Computed values

r2SCAN with HSE06 band edges predicts that a silicon antisite on the germanium site in Zn₂GeSiN₄ (P2₁) (assuming phase equilibrium with the bulk decomposition products) has a formation energy (EF = Eg/2) of -0.10 eV.

r²SCAN gives cobalt dissolved at low concentration in 4H-barium ruthenate (remark: it replaces Ru; with a chemical potential of -1.73 eV for the replaced atom) a solution enthalpy referenced to the pure solute element of -1.89 eV.

AM05 gives InY₃N (Pm3̄m) (ε_biax = +0.75% in the (001) plane) a mean atomic volume of 22.0 A^3/atom.

r²SCAN predicts that AuAgCs₂H₆ (I4/mmm) has a mean atomic volume of 18.8 A^3/atom.